Within MACE-MPA-0 (machine-learned potential), NiAs-type PtSb in P63/mmc is found to have a unit cell volume of 85.87 Å³ and a number of formula units Z of 2. Within r2SCAN meta-GGA, Rb$_{2}$CdZnF$_{6}$ in Fm$\bar{3}$m is found to have a unit cell volume of 615.8 Å³ and a number of formula units Z of 4. Ti$_{5}$C$_{4}$O in R$\bar{3}$m was studied in r2SCAN meta-GGA, where its unit cell volume (hexagonal axes, 30 atoms) equals 303.0 Å³ and its volume per atom equals 10.10 Å³. Within GGA-PBE, VFeP in F$\bar{4}$3m is found to have a unit cell volume (Z = 4) of 152.2 Å³. Ta$_{5}$S$_{8}$ in C2/m was studied in r2SCAN+D3(BJ), where its unit cell volume (26 atoms) equals 464.3 Å³ and its volume per atom equals 17.86 Å³. As$_{2}$Te$_{2}$Se in R$\bar{3}$m was studied in optB86b-vdW, where its unit cell volume (hexagonal axes) equals 398.4 Å³ and its number of atoms in the cell equals 15. HfSi$_{5}$Ge$_{6}$ in C2 was studied in r2SCAN meta-GGA, where its unit cell volume (Z = 2) equals 542.6 Å³ and its volume per atom equals 22.61 Å³. ordered Ti$_{0.75}$Zr$_{0.25}$O$_{2}$ in Pm was studied in PET-OMAD-S (machine-learned potential), where its unit cell volume equals 210.1 Å³ and its number of atoms in the cell equals 12. LuTiZr$_{6}$ in P$\bar{6}$m2 was studied in MACE-MPA-0 (machine-learned potential), where its unit cell volume (Z = 1) equals 183.8 Å³. ordered SnS$_{0.5}$Se$_{0.5}$ in P4/mmm was studied in DFT-LDA, where its unit cell volume equals 97.87 Å³ and its number of atoms in the cell equals 4. Within r2SCAN+rVV10, Tl$_{2}$HfSe$_{3}$ in C2/m is found to have a unit cell volume of 660.5 Å³ and a number of formula units Z of 4. Within GGA-PBEsol, Sr$_{2}$HfSnO$_{6}$ in I4/m is found to have a unit cell volume (20 atoms) of 266.9 Å³. Hf$_{5}$SnSe$_{12}$ in F222 was studied in PBE0, where its unit cell volume (72 atoms) equals 1897 Å³. Within MACE-MPA-0 (machine-learned potential), cadmium gallate (CdGa$_{2}$O$_{4}$) in Imma is found to have a unit cell volume of 331.9 Å³ and a number of atoms in the cell of 28. Within r2SCAN meta-GGA, TlAgMgHgS4 in I-4 is found to have a unit cell volume of 399.2 Å³ and a number of formula units Z of 2. Rb4TeSSe4 in Cm, #8 was studied in SCAN+rVV10, where its unit cell volume equals 673.5 Å³ and its number of formula units Z equals 2. In$_{2}$ScGa$_{3}$N$_{6}$ in Cm was studied in MACE-MPA-0 (machine-learned potential), where its unit cell volume (24 atoms) equals 325.4 Å³. FeAl2O4 in Fd-3m was studied in PBE+U, where its unit cell volume equals 558.9 Å³, its number of formula units Z equals 8 and its volume per atom equals 9.980 Å³. Within r2SCAN meta-GGA, CoAl2Si in Pnma is found to have a unit cell volume (16 atoms) of 216.5 Å³ and a volume per atom of 13.53 Å³. Within r2SCAN+rVV10, RuWO$_{4}$ in P2$_{1}$2$_{1}$2 is found to have a unit cell volume (12 atoms) of 124.7 Å³. Within r2SCAN+rVV10, PdN$_{2}$O$_{6}$ in P2$_{1}$/c is found to have a unit cell volume of 210.9 Å³ and a number of formula units Z of 2. Within PET-OMAD-S (machine-learned potential), HgGaSeTe in P4/mmm is found to have a unit cell volume (4 atoms) of 95.73 Å³. Within r2SCAN+U, Tutton salt Tl$_{2}$Mn(SeO$_{4}$)$_{2}$·6H$_{2}$O is found to have a unit cell volume (62 atoms) of 727.9 Å³ and a volume per atom of 11.74 Å³. Ga6PAs4Sb in Pmm2 was studied in PET-OMAD-S (machine-learned potential), where its unit cell volume equals 277.7 Å³, its number of formula units Z equals 1 and its volume per atom equals 23.14 Å³. Mg$_{3}$ZrTi$_{2}$N$_{6}$ in C2/m was studied in BLYP, where its unit cell volume (Z = 2) equals 258.7 Å³ and its volume per atom equals 10.78 Å³. Within HISS, Ti$_{2}$FeCoAl$_{8}$ in I4/mmm is found to have a unit cell volume of 345.5 Å³, a number of formula units Z of 2 and a volume per atom of 14.40 Å³. Within r2SCAN meta-GGA, wurtzite-stannite copper cadmium germanium sulfide is found to have a unit cell volume of 317.8 Å³, a number of formula units Z of 2 and a volume per atom of 19.86 Å³. Sc3Rh2Cu in P2/m was studied in GGA-PBEsol, where its unit cell volume equals 97.79 Å³ and its number of atoms in the cell equals 6. Within DFT-LDA, Na$_{2}$Ti$_{4}$Nb$_{4}$VN$_{11}$ in R$\bar{3}$m is found to have a unit cell volume (hexagonal axes, 66 atoms) of 658.7 Å³. Within r2SCAN meta-GGA, CsSr$_{4}$YAs$_{4}$ in P2$_{1}$/c is found to have a unit cell volume (Z = 4) of 1434 Å³ and a volume per atom of 35.85 Å³. HfPt$_{2}$Se$_{5}$Te in Cm was studied in optB88-vdW, where its unit cell volume equals 447.0 Å³, its number of atoms in the cell equals 18 and its volume per atom equals 24.84 Å³. Within r2SCAN meta-GGA, CsAuO in Cmcm is found to have a unit cell volume (Z = 4) of 369.7 Å³.